CaSr4O5 in #87 was studied in r²SCAN, where its unit cell volume equals 330.1 Å³, its number of formula units Z equals 2 and its volume per atom equals 16.50 Å³.
InCuBa in #187 was studied in SG4, where its unit cell volume (3 atoms) equals 85.76 Å³.
PtPd2 in Fmmm was studied in WC, where its unit cell volume (Z = 4) equals 176.8 Å³.
AuPtFe6 in #123 was studied in EAM (force field), where its unit cell volume (Z = 1) equals 99.43 Å³ and its volume per atom equals 12.43 Å³.
LuLiTe2 in #164 was studied in r²SCAN+rVV10, where its unit cell volume equals 109.6 Å³ and its number of formula units Z equals 1.
Within HSE06, Au2PdLa in #160 is found to have a unit cell volume (hexagonal axes, Z = 3) of 267.5 Å³.
Ti2CGe MAX phase was studied in LDA, where its unit cell volume equals 101.4 Å³, its number of atoms in the cell equals 8 and its volume per atom equals 12.67 Å³.
Within optB88-vdW+U, LaOsGe3 in I4mm is found to have a unit cell volume (Z = 2) of 207.8 Å³.
Within RPBE, hcp Li is found to have a unit cell volume of 41.81 Å³, a number of atoms in the cell of 2 and a volume per atom of 20.90 Å³.
Within r²SCAN-L, NbTiCAs in #186 is found to have a unit cell volume of 110.8 Å³, a number of formula units Z of 2 and a volume per atom of 13.85 Å³.
HgZnSeTe in Pmm2 was studied in PBEsol, where its unit cell volume equals 112.8 Å³ and its number of atoms in the cell equals 4.
Au11Mn3 in #12 was studied in PBEsol, where its unit cell volume equals 457.6 Å³ and its number of formula units Z equals 2.
Al6Ga2Ru in #189 was studied in TM, where its unit cell volume equals 140.1 Å³ and its number of atoms in the cell equals 9.
Within SCAN, zinc-blende HfC is found to have a unit cell volume (Z = 4) of 125.5 Å³.
Within MACE-MPA-0 (machine-learned potential), La2ScBiO6 in Fm-3m is found to have a unit cell volume (Z = 4) of 617.4 Å³.
InTe in #194 was studied in PBE, where its unit cell volume equals 125.3 Å³ and its number of atoms in the cell equals 4.